Formula, Symmetry, Theory, Result
Na2Sc2Bi2O, I4/mmm, DFT-r2SCAN, imaginary part of the dielectric constant due to interband transitions at 3 eV 11; imaginary part of the dielectric constant due to interband transitions at 5 eV 4.9
lanthanum rhodium nickel boride (LaRh2NiB), P4/mmm, DFT-PBEsol, DOS within ~0.2 eV of EF 0.171 states/eV per atom; arithmetic mean of the Voigt and Reuss shear moduli 60.22 GPa; Hill-averaged Young's modulus 162.1 GPa; second-order elastic constant C11 302.7 GPa; second-order elastic constant C12 125.3 GPa; second-order elastic constant C13 109.6 GPa